Calculated properties

PBE+rVV10L predicts that hexagonal close-packed Re has a unit-cell volume (2 atoms) of 29.72 Å³.

DFT (r2SCAN) gives BePd6Sb2 (#189) a conventional cell volume of 141.4 Å³ and a number of atoms in the cell of 9.

Stillinger-Weber (force field) predicts that S7SeZn8 (#156) has a unit cell volume (16 atoms) of 322.9 Å³ and a volume per atom of 20.18 Å³.

DFT-LDA gives gamma-CuTi-type AgTi a volume of the conventional unit cell (4 atoms) of 64.68 Å³ and a volume per atom of 16.17 Å³.

DFT (r2SCAN) gives SiSn4 (#143) a cell volume V of 2230 Å³ and a number of formula units Z of 14.

DFT (r2SCAN) gives CaNiGa3Ge (I4mm) a unit cell volume of 420.2 Å³, a number of formula units Z of 4 and a volume per atom of 17.51 Å³.

PET-OMAD-S (machine-learned potential) gives CuPt-type AlInP2 a conventional cell volume (hexagonal axes) of 273.9 Å³ and a number of formula units Z of 3.

DFT (r2SCAN) predicts that O6SnTe2 (#4) has a cell volume of 283.1 Å³ and a number of atoms in the cell of 18.

MACE-MPA-0 (machine-learned potential) predicts that P2ScZr (#74) has a unit-cell volume of 586.9 Å³ and a number of atoms in the cell of 32.

DFT (PBEsol) predicts that Al7GaC2O8 (Cm) has a volume of the conventional unit cell (36 atoms) of 454.2 Å³.

DFT (r2SCAN) gives Co3IrSc6Sn2 (#107) (remark: doubtful: it relaxed to a cell whose proportions differ from the given one's by over 8%) a unit cell volume of 436.4 Å³, a number of formula units Z of 2 and a volume per atom of 18.18 Å³.

r²SCAN+rVV10 predicts that HfSnSe2Te2 (P3m1) has a unit-cell volume of 173.3 Å³ and a number of atoms in the cell of 6.

rVV10 gives Mo3NbS7Se (#156) a cell volume of 230.8 Å³, a number of formula units Z of 1 and a volume per atom of 19.23 Å³.

DFT (r2SCAN) predicts that CuIrSi2Zn4 (#187) has a unit-cell volume (8 atoms) of 114.6 Å³.

PET-MAD-S 1.6+D3(BJ) (machine-learned potential) gives Ba2F6Mg (#139) a unit-cell volume of 262.0 Å³ and a number of formula units Z of 2.

DFT (r2SCAN) predicts that Ba9Mg4N (#87) has a cell volume (28 atoms) of 1276 Å³.